Calculated properties

γ-brass Ag₅Cd₈; r²SCAN; elastic constant C11 136 GPa; elastic constant C12 52.0 GPa; elastic constant C44 41.3 GPa
Ba₅SrIn₆ (space group Immm, orthorhombic); r²SCAN; elastic constant C11 48.2 GPa; elastic constant C12 17.9 GPa; elastic constant C13 6.5 GPa; elastic constant C22 33.6 GPa; elastic constant C23 16.2 GPa; elastic constant C33 52.4 GPa
Ba₂Ir₂Sn (space group C2/c, monoclinic); r²SCAN; elastic constant C46 0.3 GPa
Y6CoRh5 (space group Cmmm); r²SCAN; elastic constant C44 39.5 GPa; elastic constant C55 39.4 GPa; elastic constant C66 51.6 GPa
IrPt₃Si₄ (space group Pm, monoclinic); r²SCAN; elastic constant C44 113 GPa; elastic constant C55 109 GPa; elastic constant C66 65.7 GPa; elastic constant C15 3.1 GPa; elastic constant C25 1.4 GPa; elastic constant C35 0.5 GPa
C8H4O6U (space group C2/c); r2SCAN+rVV10; elastic constant C11 26.3 GPa; elastic constant C12 13.3 GPa; elastic constant C13 23.2 GPa; elastic constant C22 53.9 GPa; elastic constant C23 41.8 GPa; elastic constant C33 82.3 GPa
La₄Pd₂N (space group C2/m, monoclinic); r²SCAN; elastic constant C11 84.0 GPa; elastic constant C12 47.8 GPa; elastic constant C13 46.8 GPa; elastic constant C22 87.6 GPa; elastic constant C23 49.1 GPa; elastic constant C33 107 GPa
Ba₂GeBiAs (space group P2₁/m, monoclinic); r2SCAN+rVV10; elastic constant C11 30.8 GPa; elastic constant C12 20.5 GPa; elastic constant C13 16.5 GPa; elastic constant C22 47.7 GPa; elastic constant C23 30.7 GPa; elastic constant C33 49.3 GPa
Ca₄PdAu₃ (space group Pmm2, orthorhombic); r²SCAN; elastic constant C44 28.4 GPa; elastic constant C55 19.1 GPa; elastic constant C66 28.9 GPa
La₃Ni₂In₃ (space group C2/m, monoclinic); r²SCAN; elastic constant C46 -2.1 GPa
BaZnF4 (space group Cmc21); r²SCAN; elastic constant C11 139 GPa; elastic constant C12 44.9 GPa; elastic constant C13 67.5 GPa; elastic constant C22 76.8 GPa; elastic constant C23 35.1 GPa; elastic constant C33 84.9 GPa
C12H10Dy2O16 (space group P-1); r2SCAN+rVV10; elastic constant C44 45.2 GPa; elastic constant C55 21.2 GPa; elastic constant C66 36.1 GPa; elastic constant C14 10.9 GPa; elastic constant C15 -11.8 GPa; elastic constant C16 7.1 GPa